Computed values

According to r²SCAN+rVV10, tetragonal SnO2(110) deposited on rhombohedral RbIO3(11-20) has a work of separation (WoS) of 0.80 J m-2, a shortest interfacial contact distance of 2.07 angstrom and an interface dipole potential of 1.05 eV.
According to r²SCAN+rVV10, cubic TiN(100) deposited on tetragonal Cu2ZnSiTe4(001) (remark: this method failed a lab check: work of separation) has a work of separation (WoS) of 0.934 J m-2.